Pt (space group Fm-3m) by GGA-PBEsol -> λ 0.547, electron mean free path λ (300 K) 5.827 nm [experiment: electron–phonon coupling constant = 0.6 (empirical, from tunnelling, Tc and specific heat)]
AlB2-type TaB2 (space group P6/mmm), -3% biaxial strain in the (11-20) plane by GGA-PBEsol (remark: doubtful) -> λ 0.812
B32 LiZn by r²SCAN -> λ 0.429, electron mean free path λ (300 K) 12.19 nm
Nb3Ir (space group Pm-3n) by GGA-PBEsol -> λ 0.667, electron mean free path λ (300 K) 3.868 nm
IrO2 (space group P42/mnm), -0.75% biaxial strain in the (100) plane by GGA-PBEsol -> λ 0.159, electron mean free path λ (300 K) 16.12 nm
CsCl-type GaRu by GGA-PBEsol -> λ 0.568, electron mean free path λ (300 K) 5.584 nm
B1 HfN, 4.5 GPa by r²SCAN -> λ 0.923, electron mean free path λ (300 K) 4.654 nm
LaB6 (space group Pm-3m), 10 GPa by r²SCAN -> λ 0.201, electron mean free path λ (300 K) 30.00 nm [experiment: LaB6 (Pm-3m) at ambient pressure: electron–phonon coupling constant = 0.33 (by McMillan's formula, from superconducting transition temperature)]